RbPb₂Cl₅ in P2₁/c; DFT (PBEsol); E_f: -1.42 eV atom⁻¹
SrBiFeNbO₆ in R3, biaxially strained by -1.5% in the (0001) plane; mBEEF; maximum local spin moment: 3.640 μ_B; strain energy: 5.165 meV per atom; half-trace of the in-plane stress tensor (compression negative): -3.699 GPa
Rb₂Cu₂TiS₄ in P4₂/mcm, (101) facet, top layer S, then S; DFT (r2SCAN); outward displacement of the outermost S atoms relative to the slab centre: -0.06 Å
V2MoAl in P4/mmm; DFT (r2SCAN); density of states at the Fermi level: 0.61 per eV per atom
ThNbC₂ in R3̄m; linear response in r2SCAN; total EPC strength: 0.82
Mo2Co5Rh in Amm2; DFT (r2SCAN); E_f: 0.06 eV atom⁻¹
Hf3STe3Se2 in P1; HISS (remark: doubtful); calculated smallest direct gap: 1.713 eV
MgCdSSe in P3m1, biaxially strained by -0.5% in the (0001) plane; DFT (PBEsol); strain energy: 0.417 meV per atom; half-trace of the in-plane stress tensor (compression negative): -0.435 GPa
In2S3 in R-3c, interstitial S, in the growth that favours it most; r2SCAN with HSE06 band edges (remark: further charges may be stable); defect formation energy at mid-gap: 1.00 eV
LaAu₃Al₄ in P4/mmm; DFT (r2SCAN); Re(ε) at 633 nm: -5.0; Im(ε) at 633 nm: 9.6
pyrochlore Bi₂Sn₂O₇, Sn 3d core level, reference: white tin, in space group 141; DFT (r2SCAN); binding energy with respect to the top of the valence band: 484.27 eV; shift in binding energy: -0.63 eV; ΔBE (initial-state contribution): -2.23 eV; final-state contribution to the CLS: 1.60 eV
HfS₂ in Fd3̄m, scandium-for-hafnium substitution, Δμ at the growth limit of lowest defect ΔHf; r2SCAN with HSE06 band edges (remark: further charges may be stable); defect formation energy of the +1 charge state for EF at the valence band edge: 1.14 eV; defect formation energy of the -1 charge state for EF at the valence band edge: 1.25 eV
MnSnGeO₆ in P4₂nm, 600 K; r2SCAN+U; lattice thermal conductivity (κl) along [100]: 9.4 W m-1 K-1; b-axis lattice thermal conductivity: 9.4 W m-1 K-1; lattice part of the thermal conductivity along c: 12 W m-1 K-1
Pm-3m MgAg(100) on P42/nmc ZrO2(001); r2SCAN+rVV10; minimum atom–atom distance between film and substrate: 2.01 Å; dipole-induced potential shift at the interface: -0.35 eV
HfVSi in Pnma; DFT (r2SCAN); first-neighbor distance r(V–Si): 2.48 Å; first-neighbor distance r(Hf–Si): 2.70 Å
Pm3̄m FeCo(110) on top of I23 Bi₁₂GeO₂₀(110); r2SCAN+rVV10 (remark: this method failed a lab check: work of separation); work per unit area to separate the interface into two free surfaces: 1.82 J/m2
F-43m BN(100) on I41/a CaZnF4(001); r2SCAN+rVV10; work per unit area to separate the interface into two free surfaces: 2.81 J/m2; minimum atom–atom distance between film and substrate: 1.46 Å; dipole-induced potential shift at the interface: 2.27 eV
pyrochlore Ca₂Sb₂O₇, neutral oxygen vacancy (next to 4 Ca), 44-atom cell, chemical potentials of the pure elements; MACE-MPA-0 (machine-learned potential); defect formation energy: 2.66 eV
NiCu₃Al₆ in P3m1, neutral aluminum vacancy (site 1 of 6), periodic cell with 30 atoms; DFT (r2SCAN); electronic density of states near the Fermi level (within about 0.4 eV): 0.185 states/eV per atom
NdYbS₃ in Cmcm, 600 K; DFT (r2SCAN); lattice heat conductivity: 1.2 W m-1 K-1; κL (isotopically pure): 1.2 W m-1 K-1; lattice thermal conductivity at a crystallite size of 100 nm: 1.0 W m-1 K-1; phonon thermal diffusivity Dph: 0.71 mm²/s; volumetric specific heat at constant volume: 1.75 MJ/(m³ K); heat-capacity-weighted anharmonic linewidth (% of frequency): 4.3
Zn(0001) on top of lithium metasilicate-structured Li₂SiO₃(100); r2SCAN+rVV10; interfacial separation: 2.45 Å
Ba2PtTiO6 in Fm-3m, at 300 K; DFT (r2SCAN); frequency below which phonons contribute 50% of κL: 74 cm^-1; frequency below which phonons contribute 90% of κL: 226 cm^-1
KNaNbF₆ in C2/c; hybrid DFT (HSE06); largest sphere-integrated Nb moment magnitude: 0.49 μ_B
ZnMnAl4Se8 in P-4, at 600 K; r2SCAN+rVV10; frequency below which phonons contribute 50% of κL: 38 cm^-1; frequency below which phonons contribute 90% of κL: 86 cm^-1